Calculated properties

ScB7P8 (Pmm2) by rev-vdW-DF2 → unit cell volume (Z = 1) 247.8 Å³
Ca5SSe4 (Immm) by PET-OMAD-S (machine-learned potential) → unit cell volume 492.8 Å³, number of atoms in the cell 20